Simulation summary

ThRh2Ga (P63/mmc)
functional: r2SCAN meta-GGA
unscreened Drude plasma energy: 4.07 eV
smallest principal value of unscreened ħω_p: 3.49 eV
lowest plasmon frequency: 14.45 eV
solar absorptance of an opaque sample: 42 %
visible light transmittance of a 10 nm film: 22 %
width of the photon-energy range with hyperbolic dispersion: 0.00 eV

Sr4Ir2Ga3 (C2/m)
functional: r2SCAN meta-GGA
shear elastic modulus: 24.3 GPa
Young's modulus E: 61.6 GPa
negative ratio of transverse to axial strain: 0.27
density: 6.53 g/cm3
bulk modulus under hydrostatic loading: 42.9 GPa
universal anisotropy index (5G_V/GR + KV/KR − 6): 0.83

K2Mg2PAs (P4mm)
functional: DFT (PBEsol)
remark: doubtful
hole effective mass mh* harmonically averaged over directions: 0.669 m₀

Mg4La2NdPd4 (Immm)
functional: SOGGA
total magnetic moment per atom: 0.34 μ_B/atom

Ba2ZnSi2O7 (C2/c)
functional: r2SCAN meta-GGA
pressure coefficient dω/dp of the highest optical phonon: 5.2 cm-1/GPa
mode gamma of the highest-energy phonon: 0.45
minimum mode Grüneisen parameter γ_min (ω ≥ 50 cm-1): 0.1
K: 83 GPa

lead-tin yellow type I (P42/mbc)
functional: HSE06 hybrid DFT
total magnetic moment per atom: 0.00 μ_B/atom

TaPdPtNi (P4/nmm), 1/1 superlattice
functional: EAM (force field)
remark: doubtful: it relaxed to a cell whose proportions differ from the given one's by over 8%
G_VRH: 41.30 GPa
polycrystalline Young's modulus (Hill): 116.2 GPa
VRH Poisson's ratio: 0.407

Sr2GdO4 (Pbam), neutral missing strontium atom, strontium chemical potential at its upper limit
functional: r2SCAN meta-GGA
E_form: 8.16 eV

tetragonal Sr3SiO5(101)/monoclinic ZrO2(11-1) junction
functional: r2SCAN+rVV10
interface separation energy: 2.03 J/m²
minimum distance across the interface d_min: 1.99 Å
interface dipole: -1.74 eV

Ag3Hg2In3Te8 (P-4)
functional: r2SCAN+rVV10
rate of change of the band gap with pressure: 53.2 meV/GPa
calculated volume deformation potential of the band gap aV: -2.36 eV
calculated slope of the minimum direct gap vs. ln(V/V0): -2.36 eV
bulk modulus under hydrostatic loading: 44.3 GPa

MgHg2CdTe4 (I-42m)
functional: GW (G₀W₀@r2SCAN)
calculated bandgap energy: 1.29 eV

C16H12N2O8 (P-1), missing nitrogen atom, Wyckoff position 2i (0.23, 0.19, 0.63), chemical potentials set by the decomposition products
functional: r2SCAN+rVV10 with HSE06 band edges
formation energy at the VBM for charge state 0: 0.48 eV
formation energy at the VBM for charge state -1: 3.38 eV

Ca3LaAs3 (P213)
functional: r2SCAN with spin–orbit coupling
energy separation between the VBM and the split-off band: 0.23 eV
valence-band spin splitting Δv: 0.00 meV
CB spin splitting: 0.00 meV

LiYAc2S5 (Cmc21)
functional: r2SCAN meta-GGA
mean Bader effective charge QB of Li: 0.88 e
mean Bader effective charge QB of Y: 2.02 e
mean Bader effective charge QB of Ac: 2.08 e
mean Bader effective charge QB of S: -1.41 e

ε-tricopper antimonide
functional: r2SCAN meta-GGA
volume: 14.6 Å^3/atom

NiGa3 (Pnma)
functional: r2SCAN meta-GGA
orbital-resolved DOS at EF for Ni 3d (eV⁻¹ per Ni atom): 0.33
orbital-resolved DOS at EF for Ga 4s (eV⁻¹ per Ga atom): 0.065
orbital-resolved DOS at EF for Ga 4p (eV⁻¹ per Ga atom): 0.18